{"compound": "Ba2TiO4", "space_group": "I4/mmm", "method": "r²SCAN", "Pugh ratio (K/G)": 1.97, "compressional wave velocity [km/s]": 5.64, "shear wave velocity [km/s]": 3.11, "average sound velocity [km/s]": 3.46, "characteristic Debye temperature Θ [K]": 415, "lower limit of lattice thermal conductivity [W/(m·K)]": 1.1}
{"compound": "ordered CaZr₀.₅Ti₀.₅O₃", "space_group": "P2₁/c", "method": "r²SCAN", "Pugh ratio (K/G)": 1.75, "compressional wave velocity [km/s]": 8.43, "shear wave velocity [km/s]": 4.80, "average sound velocity [km/s]": 5.33, "characteristic Debye temperature Θ [K]": 693, "lower limit of lattice thermal conductivity [W/(m·K)]": 1.9}
{"compound": "SrHgGeSe₄", "space_group": "Ama2", "method": "r2SCAN+rVV10", "Pugh ratio (K/G)": 1.94, "compressional wave velocity [km/s]": 3.25, "shear wave velocity [km/s]": 1.80, "average sound velocity [km/s]": 2.00, "characteristic Debye temperature Θ [K]": 197, "lower limit of lattice thermal conductivity [W/(m·K)]": 0.42}
{"compound": "FeCo₇", "space_group": "P4/mmm", "method": "r²SCAN", "remark": "metallic, and in good metals electrons carry most of the heat", "Pugh ratio (K/G)": 2.31, "compressional wave velocity [km/s]": 6.07, "shear wave velocity [km/s]": 3.18, "average sound velocity [km/s]": 3.55, "characteristic Debye temperature Θ [K]": 477, "lower limit of lattice thermal conductivity [W/(m·K)]": 1.4}